Boltzmann equation in r2SCAN gives ZnBe2O3 (space group Cmc2_1) (temperature: 300) a mean phonon thermal conductivity at 300 K calculated with the r2SCAN functional of 32.3 W m-1 K-1, a minimum over directions of the lattice thermal conductivity κl at 300 K from r2SCAN Boltzmann transport of 29.80 W m-1 K-1, a ratio of largest to smallest principal lattice thermal conductivity at 300 K from the phonon Boltzmann equation at the r²SCAN level of 1.16, a r2SCAN Boltzmann-equation mean phonon linewidth relative to frequency at 300 K of 0.77 % and a Wigner coherence term as a fraction of the total lattice thermal conductivity at 300 K (r2SCAN, Boltzmann transport) of 1.17 %.